HSE06 + spin-orbit coupling run on BaF₇Nb (space group P2₁/m), mobile electrons (remark: The electrons are so heavy that they may hop rather than move in bands, which the calculation assumes) finished: largest ratio of power factor to scattering time at 300 K = 4.6 ×10¹⁰ W/(m K² s), largest ratio of power factor to scattering time at 600 K = 3.2 ×10¹⁰ W/(m K² s), largest ratio of power factor to scattering time at 900 K = 2.3 ×10¹⁰ W/(m K² s)